First-principles data

KDP-type ammonium dihydrogen arsenate; PBE0; ε_inf: 2.33
Sc4In2O9 (P-3c1); PBE0; ε_inf: 4.02; minimum optical phonon frequency at q = 0: 88 cm^-1; highest optical phonon frequency for q → 0 including the nonanalytic term: 703 cm^-1
CuMg2TeO6 (P1); HSE06 hybrid DFT; ε_inf: 3.67; index of refraction: 1.92; n_max − n_min: 0.087; below-gap reflectance: 0.099; clamped-ion polarisability: 12.0 Å³ per formula unit
C4H14N2O10Te2V2 (P-1); r2SCAN+U and r2SCAN+U+rVV10; ε_inf: 3.47; phonon contribution to the static permittivity: 6.07; index of refraction: 1.86; n_max − n_min: 0.232; below-gap reflectance: 0.091; clamped-ion polarisability: 35.4 Å³ per formula unit
CaSn2O5 (Cmcm); HSE06 hybrid DFT; ε_inf: 3.48; index of refraction: 1.87; n_max − n_min: 0.035; below-gap reflectance: 0.091; clamped-ion polarisability: 12.3 Å³ per formula unit
MgCr2Te4 (Fd-3m); HSE06 hybrid DFT; ε_inf: 10.2; index of refraction: 3.19; n_max − n_min: 0.000; below-gap reflectance: 0.273; clamped-ion polarisability: 34.8 Å³ per formula unit
Zn(OH)2·H2O (Cc); r2SCAN meta-GGA; ε_inf: 2.52; minimum optical phonon frequency at q = 0: 111 cm^-1; highest optical phonon frequency for q → 0 including the nonanalytic term: 3459 cm^-1; average frequency ω_avg of the polar lattice vibrations: 212 cm^-1
ZnTiSb2O6 (P1); r2SCAN meta-GGA; ε_inf: 4.99; phonon contribution to the static permittivity: 22.4; index of refraction: 2.23; n_max − n_min: 0.155; below-gap reflectance: 0.146; clamped-ion polarisability: 18.5 Å³ per formula unit